Pt2RhAl (P4/mmm) by r²SCAN+rVV10 => volume of the conventional unit cell 56.93 Å³, number of formula units Z 1, volume per atom 14.23 Å³